Computed values

| Compound | Symmetry | Functional | Remark | Net magnetic moment [μB per formula unit] |
|---|---|---|---|---|
| CrFe4 intermetallic | C2/m | LDA | another spin order may be lower | 7.84 |
| barium yttrium aluminum oxide (Ba7YAl16O32) | P1 | r²SCAN0 | the magnetic order is undecided | 1.00 |
| TbCoGe2 | Cmcm | r²SCAN | 4f moments left out | 0.00 |
| europium gallium hydride (EuGa2H8) | I4/m | r²SCAN | - | 7.00 |